Computed values

K2OsO6H4 (I4mm) / r2SCAN+rVV10 / volume of the conventional unit cell (Z = 2) 294.1 Å³ / volume per atom 11.31 Å³